Simulation summary

compound, symmetry, theory, unit cell volume [Å³], number of atoms in the cell, volume per atom [Å³]
NbPt2Si3, Pmc21, DFT-r2SCAN, 183.7, 12, 15.31